DFT results

Ga2Cu2Ni2TiHf in P-4m2; r2SCAN meta-GGA; hull distance: 40 meV atom⁻¹; cohesive energy of the solid: 4.66 eV per atom; density of states at the Fermi level: 0.39 per eV per atom; γ_bare: 7.28 mJ/(mol K²); ρ: 9.44 g/cm^3; formation energy with SOC: -0.430 eV per atom
MnBi3Ba4O12 in Im-3m; r2SCAN meta-GGA; hull distance: 70 meV atom⁻¹; cohesive energy of the solid: 4.70 eV per atom; density of states at the Fermi level: 0.05 per eV per atom; γ_bare: 2.2 mJ/(mol K²); ρ: 7.71 g/cm^3; formation energy with SOC: -2.009 eV per atom